DFT results

When Ta2Ru3 (P-1) is calculated with DFT (r2SCAN), the cell volume V (Z = 2) is 153.4 Å³ and the volume per atom is 15.34 Å³.
We ran r²SCANh on AcTaO4 (Cmc21) and found that its cell volume V is 339.8 Å³ and its number of atoms in the cell is 24.
When GeTeO4 (Cmmm) is calculated with MACE-MPA-0+D3(BJ) (machine-learned potential), the cell volume V (Z = 2) is 144.5 Å³ and the volume per atom is 12.04 Å³.
We ran DFT-PBEsol on rhombohedral AcRhH6 (R-3m) and found that its cell volume V (hexagonal axes) is 231.2 Å³, its number of formula units Z is 3 and its volume per atom is 9.632 Å³.
When orthorhombic TiMo2Ge6 (C222) is calculated with DFT (r2SCAN), the cell volume V (Z = 2) is 274.7 Å³.
We ran DFT-PBE on tetragonal K2Cu2HfS4 (P4_2/mcm) and found that its cell volume V (18 atoms) is 427.5 Å³.
We ran DFT-PBEsol on wurtzite cadmium(II) telluride and found that its cell volume V is 135.5 Å³ and its number of formula units Z is 2.
When rhombohedral PbBiSe2I (R3m) is calculated with rev-vdW-DF2, the cell volume V (hexagonal axes, Z = 3) is 490.2 Å³ and the volume per atom is 32.68 Å³.
When Pb2HfNbO6 (I4mm) is calculated with SevenNet-0 (machine-learned potential), the cell volume V is 284.7 Å³, the number of atoms in the cell is 20 and the volume per atom is 14.24 Å³.
When Li2PbSiSe2S2 (C2) is calculated with DFT (r2SCAN), the cell volume V is 354.1 Å³ and the number of atoms in the cell is 16.
When orthorhombic nickel monogermanide is calculated with DFT-PBEsol, the cell volume V (8 atoms) is 105.0 Å³ and the volume per atom is 13.12 Å³.
We ran r²SCAN+rVV10 on trigonal CsYMgI6 (P312) and found that its cell volume V (9 atoms) is 430.3 Å³.
When Li8Th3HfTe12 (C2) is calculated with DFT (r2SCAN), the cell volume V (Z = 2) is 1396 Å³ and the volume per atom is 29.08 Å³.
We ran DFT (r2SCAN) on NiFe2CrO6 (R3) and found that its cell volume V (hexagonal axes) is 289.8 Å³ and its number of atoms in the cell is 30.
We ran DFT-PBEsol on PbSbO2I (I4mm) and found that its cell volume V (10 atoms) is 207.6 Å³.
When orthorhombic LaMnSi2 (Cmcm) is calculated with DFT-PBEsol, the cell volume V (16 atoms) is 287.2 Å³.
When cubic K2TaAsO6 (Fm-3m) is calculated with MACE-MPA-0 (machine-learned potential), the cell volume V is 474.3 Å³ and the number of formula units Z is 4.
We ran DFT-PBEsol on tetragonal SrGeSSe (P4/mmm) and found that its cell volume V (Z = 1) is 99.06 Å³.
When SiC (Imm2) is calculated with DFT-PBEsol, the cell volume V (8 atoms) is 89.98 Å³ and the volume per atom is 11.25 Å³.
When trigonal Cu6SeS5 (P3m1) is calculated with DFT-PBE, the cell volume V (Z = 1) is 212.9 Å³ and the volume per atom is 17.74 Å³.
We ran DFT (r2SCAN) on monoclinic Ca3LaFe8As8 (C2/m) and found that its cell volume V (40 atoms) is 746.0 Å³.
When orthorhombic Fe4Co5Ni (Cmmm) is calculated with EAM (force field), the cell volume V (Z = 2) is 226.1 Å³.
When tetragonal SrGaScS4 (P4/nbm) is calculated with MACE-MPA-0 (machine-learned potential), the cell volume V (14 atoms) is 359.1 Å³.
We ran PET-OMAD-S (machine-learned potential) on monoclinic Pt2Pd2GeSi3 (Pm) and found that its cell volume V is 120.4 Å³ and its number of formula units Z is 1.